Task: estimate the r2SCAN meta-GGA result for Ag2RhF8 (C2/m).
Answer: volume of the unit cell 302.7 Å³, number of atoms in the cell 22 and volume per atom 13.76 Å³

Q: What does r2SCAN meta-GGA give for Ba4Cl5Sb (Immm)?
A: The cell volume V is 766.1 Å³ and the number of atoms in the cell is 20.

Task: estimate the r²SCAN+rVV10 result for Mg2Zn3SeS4 (I-4m2).
Answer: conventional cell volume 423.4 Å³ and number of formula units Z 2

Task: estimate the DFT-LDA result for Sn2Ge2SeS (P4mm).
Answer: cell volume (6 atoms) 128.0 Å³ and volume per atom 21.34 Å³

Q: What does r2SCAN meta-GGA give for the titanium nickel antimonide TiNiSb (P63mc)?
A: The volume of the unit cell (Z = 2) is 99.95 Å³.

Task: estimate the GFN1-xTB (tight binding) result for TiS (I41md).
Answer: unit cell volume 125.4 Å³ and number of atoms in the cell 8

Q: What does r2SCAN meta-GGA give for the strontium magnesium silicide Sr2Mg5Si3 (P4mm)?
A: The cell volume (Z = 1) is 240.3 Å³.

Task: estimate the MACE-MPA-0 (machine-learned potential) result for H2KNaTe2 (Pm).
Answer: volume of the unit cell 172.3 Å³, number of formula units Z 1 and volume per atom 28.71 Å³

Task: estimate the r2SCAN meta-GGA result for the Ti-Ni-Ag compound Ti4NiAg (Cmmm).
Answer: cell volume (12 atoms) 189.8 Å³

Task: estimate the r²SCAN+rVV10 result for I2Mg2Te (R-3m).
Answer: conventional cell volume (hexagonal axes, Z = 3) 465.2 Å³

Q: What does r²SCAN+D3(BJ) give for Sn2SSe3 (P-3m1)?
A: The conventional cell volume is 305.1 Å³, the number of formula units Z is 2 and the volume per atom is 25.42 Å³.

Task: estimate the PET-OMat-S (machine-learned potential) result for Pt2SSeTe2 (Pm).
Answer: unit cell volume 137.4 Å³ and number of atoms in the cell 6

Q: What does rev-vdW-DF2 give for the titanium niobium selenide TiNb3Se8 (P-3m1)?
A: The volume of the unit cell (Z = 1) is 259.5 Å³.

Q: What does r²SCAN+rVV10 give for CdZnSe2 (P3m1)?
A: The unit cell volume is 101.3 Å³ and the number of formula units Z is 1.

Task: estimate the r2SCAN meta-GGA result for Ba2BeBiN (Cmcm).
Answer: conventional cell volume 752.4 Å³ and number of formula units Z 4

Q: What does DFT (PBEsol) give for SrPtAs (I41md)?
A: The cell volume is 272.0 Å³ and the number of formula units Z is 4.

Q: What does HSE06 hybrid DFT give for Cd2Mg4S5Se (P3m1)?
A: The cell volume V (12 atoms) is 289.8 Å³ and the volume per atom is 24.15 Å³.

Task: estimate the r2SCAN meta-GGA result for NbAs2 (niobium diarsenide) (C2/m).
Answer: unit cell volume (12 atoms) 218.6 Å³

Q: What does r2SCAN meta-GGA give for Ba2WO5 (Pnma)?
A: The unit cell volume is 490.9 Å³ and the number of atoms in the cell is 32.

Task: estimate the DFT (PBEsol) result for Ge2Ru3Sc3Si (P-62m).
Answer: volume of the unit cell (9 atoms) 138.9 Å³ and volume per atom 15.44 Å³

Q: What does r²SCANh give for Sr3WO6 (tristrontium tungstate) (P21/c)?
A: The conventional cell volume is 293.2 Å³ and the number of atoms in the cell is 20.

Q: What does r²SCAN+U give for the copper zinc nickel oxide CuZn7Ni8O16 (C2/m)?
A: The cell volume V (Z = 2) is 604.2 Å³.

Task: estimate the PBEsol+D3 result for ILiO4 (I41/a) (remark: doubtful: it relaxed to a cell whose proportions differ from the given one's by over 8%).
Answer: unit cell volume 285.1 Å³ and number of formula units Z 4

Q: What does r²SCAN+rVV10 give for the gold mercury phosphide Au2HgP2 (Cmcm)?
A: The unit-cell volume is 412.6 Å³ and the number of atoms in the cell is 20.